Computed values

PBEsol run on Al2 In1 N3 Ti6 (C2/m, #12) finished: cell volume V (24 atoms) = 319.7 Å³
SevenNet-l3i5 (machine-learned potential) run on As1 Ba1 Fe2 P1 (I4mm, #107) finished: cell volume V (Z = 2) = 190.9 Å³, volume per atom = 19.09 Å³
r²SCAN run on Na1 P3 Si2 (C2/c, #15) finished: cell volume V = 1987 Å³, number of formula units Z = 16
PBEsol run on C-type Sc₂O₃ finished: cell volume V = 943.2 Å³, number of formula units Z = 16
HISS run on Pt2 Si1 (I4/mmm, #139) finished: cell volume V = 90.90 Å³, number of formula units Z = 2
r²SCAN run on ε-ZrH₂ finished: cell volume V = 54.93 Å³, number of formula units Z = 2
rSCAN run on wurtzite MgTe finished: cell volume V (4 atoms) = 135.1 Å³
r²SCAN run on P2 Ti1 (I4/mcm, #140) finished: cell volume V = 181.1 Å³, number of formula units Z = 4
PET-MAD-S 1.6 (machine-learned potential) run on In3AlP2N2 (Pmm2) finished: cell volume V = 149.2 Å³, number of formula units Z = 1
r²SCAN run on Cs2 Cu1 O2 (P4₂/mbc, #135) finished: cell volume V = 465.0 Å³, number of atoms in the cell = 20, volume per atom = 23.25 Å³
r²SCAN+rVV10 run on ZrTiV3Ir (R3m) finished: cell volume V (hexagonal axes) = 280.4 Å³, number of formula units Z = 3, volume per atom = 15.58 Å³
r²SCAN run on Li2Cd2Zn (P4/m) finished: cell volume V (Z = 2) = 170.4 Å³, volume per atom = 17.04 Å³